When Li5AsSe4Br2 in Amm2 is calculated with hybrid DFT (HSE06), the total spin moment is 0.00 μB per formula unit.
We ran DFT-PBE on CoPd3B2 in Fmm2 (remark: another spin order may be lower) and found that its total spin moment is 1.26 μB per formula unit.
When BaAl2V2O8 in P-3 is calculated with hybrid DFT (HSE06) (remark: another spin order may be lower), the total spin moment is 2.00 μB per formula unit.
When thallium pyrovanadate in P-3m1 is calculated with r2SCAN+rVV10, the total spin moment is 0.00 μB per formula unit.
When Fe3Co4Ge in P4/mmm is calculated with DFT (r2SCAN), the total spin moment is 15.78 μB per formula unit.
We ran hybrid DFT (HSE06) on CrTe3Se8 in P-3m1 (remark: another spin order may be lower) and found that its total spin moment is 2.00 μB per formula unit.
When NaTlV2O6 in C2/c is calculated with PBE+U, the total spin moment is 0.00 μB per formula unit.
When Cs2MnCl5Br in I4mm is calculated with r2SCAN+rVV10 (remark: another spin order may be lower), the total spin moment is 3.00 μB per formula unit.
When rhombohedral antimony selenide is calculated with optB86b-vdW, the total spin moment is 0.00 μB per formula unit.
We ran r2SCAN+U+rVV10 on FePtCl6 in C2/c and found that its total spin moment is 0.00 μB per formula unit.
When C6H4O2S2 in P-1 is calculated with r2SCAN+D4, the total spin moment is 0.00 μB per formula unit.
When Ba2InO3F in P4/nmm is calculated with hybrid DFT (HSE06), the total spin moment is 0.00 μB per formula unit.
We ran DFT (r2SCAN) on Zr9Ta7N24 in R-3 and found that its total spin moment is 0.00 μB per formula unit.
We ran rev-vdW-DF2 on Sr3W2O3N4 in Fmm2 and found that its total spin moment is 0.00 μB per formula unit.
When Li3SmI6 in C2/m is calculated with r2SCAN+rVV10 (remark: 4f moments left out), the total spin moment is 0.00 μB per formula unit.
We ran DFT (r2SCAN) on NaCu4Sb2 in R-3m and found that its total spin moment is 0.00 μB per formula unit.